DFT results

When Zr2Ni4InAl (P-3m1) is calculated with DFT-r2SCAN, the formation energy relative to the convex hull is 30 meV/atom, the atomisation energy per atom is 5.01 eV per atom, the density of states at the Fermi energy is 0.64 per eV per atom, the bare electronic specific heat coefficient γ is 12.00 mJ/(mol K²) and the ρ$_{calc}$ is 7.63 g/cm^3.
When Ta$_{3}$W$_{2}$Mo (Cmmm, No. 65) is calculated with PBEsol+DMFT, the electronic specific-heat coefficient γ is 10.038 mJ/(mol K²).
We ran DFT-r2SCAN on YPtGa$_{2}$Al$_{4}$ (P4/mmm, No. 123) and found that its formation energy relative to the convex hull is 0.0 meV/atom, its atomisation energy per atom is 4.44 eV per atom, its density of states at the Fermi energy is 0.18 per eV per atom, its bare electronic specific heat coefficient γ is 3.44 mJ/(mol K²), its ρ$_{calc}$ is 6.07 g/cm^3 and its energy of formation including the spin-orbit interaction is -0.710 eV per atom.
We ran DFT-r2SCAN on LuFe$_{6}$Ga$_{6}$ (Immm, No. 71) and found that its formation energy relative to the convex hull is 0.0 meV/atom, its atomisation energy per atom is 4.07 eV per atom, its density of states at the Fermi energy is 0.39 per eV per atom, its bare electronic specific heat coefficient γ is 12.1 mJ/(mol K²) and its ρ$_{calc}$ is 8.46 g/cm^3.
We ran DFT-r2SCAN on Sc$_{2}$Mo$_{2}$C$_{3}$ (C2/m, No. 12) and found that its formation energy relative to the convex hull is 48 meV/atom, its atomisation energy per atom is 6.50 eV per atom, its density of states at the Fermi energy is 0.26 per eV per atom, its bare electronic specific heat coefficient γ is 4.27 mJ/(mol K²) and its ρ$_{calc}$ is 5.77 g/cm^3.
When ScRhF$_{6}$ (R$\bar{3}$, No. 148) is calculated with DFT-r2SCAN, the C$_{v}$(50 K) is 27.2 J/(mol K), the C$_{v}$(100 K) is 74.4 J/(mol K), the C$_{v}$(200 K) is 134.4 J/(mol K), the C$_{v}$(298 K) is 162.4 J/(mol K), the C$_{v}$(600 K) is 188.8 J/(mol K) and the C$_{v}$(1000 K) is 195.2 J/(mol K).
When SrCuAl (P4/nmm, No. 129) is calculated with DFT-r2SCAN, the formation energy relative to the convex hull is 54 meV/atom, the atomisation energy per atom is 3.30 eV per atom, the density of states at the Fermi energy is 0.61 per eV per atom, the bare electronic specific heat coefficient γ is 4.29 mJ/(mol K²) and the ρ$_{calc}$ is 4.01 g/cm^3.
When CrIr7 (Fm-3m) is calculated with PBEsol+DMFT, the electronic specific-heat coefficient γ is 30.872 mJ/(mol K²).